Computed values

r2SCAN+rVV10 and r2SCAN predicts that C8H4O4Sn in C2 has a strongest Raman line of 171 cm-1, a strongest Raman line percent of area of 8, a strongest Raman line efficiency of 160 ×10⁻⁹ per cm per sr, a total Raman efficiency of 1900 ×10⁻⁹ per cm per sr and a mean electronic permittivity of 3.36.

r²SCAN gives orthorhombic Y2W3O12 in Pbcn a strongest Raman line of 1019 cm-1, a strongest Raman line percent of area of 26, a strongest Raman line efficiency of 110 ×10⁻⁹ per cm per sr, a total Raman efficiency of 400 ×10⁻⁹ per cm per sr and a mean electronic permittivity of 2.65.

r²SCAN gives triiron silicide (Fe3Si) in Fm-3m a strongest Raman line of 243 cm-1.

r2SCAN+rVV10 and r2SCAN gives Ag2Cs2Te4Zr in C222 a strongest Raman line of 158 cm-1, a strongest Raman line percent of area of 37, a strongest Raman line efficiency of 1400 ×10⁻⁹ per cm per sr, a total Raman efficiency of 3700 ×10⁻⁹ per cm per sr and a mean electronic permittivity of 5.69.

r²SCAN gives CaH6IrNa in F-43m a strongest Raman line of 837 cm-1, a strongest Raman line percent of area of 52, a strongest Raman line efficiency of 930 ×10⁻⁹ per cm per sr, a total Raman efficiency of 1800 ×10⁻⁹ per cm per sr and a mean electronic permittivity of 3.66.

r2SCAN+rVV10 and r2SCAN gives AgAlMg2Te4 in I-42m a strongest Raman line of 118 cm-1, a strongest Raman line percent of area of 34, a strongest Raman line efficiency of 450 ×10⁻⁹ per cm per sr, a total Raman efficiency of 1300 ×10⁻⁹ per cm per sr and a mean electronic permittivity of 6.06.

r²SCAN gives ordered BaZr0.5Ti0.5O3 in Fm-3m a strongest Raman line of 779 cm-1, a strongest Raman line percent of area of 39, a strongest Raman line efficiency of 13 ×10⁻⁹ per cm per sr, a total Raman efficiency of 32 ×10⁻⁹ per cm per sr and a mean electronic permittivity of 5.13.

r2SCAN+rVV10 and r2SCAN gives rubidium pentasulfide (Rb2S5) in P2_12_12_1 a strongest Raman line of 414 cm-1, a strongest Raman line percent of area of 31, a strongest Raman line efficiency of 1600 ×10⁻⁹ per cm per sr, a total Raman efficiency of 5100 ×10⁻⁹ per cm per sr and a mean electronic permittivity of 3.94.

r²SCAN gives RhSi3P3 in P21 a strongest Raman line of 336 cm-1, a strongest Raman line percent of area of 7, a strongest Raman line efficiency of 660 ×10⁻⁹ per cm per sr, a total Raman efficiency of 8900 ×10⁻⁹ per cm per sr and a mean electronic permittivity of 14.94.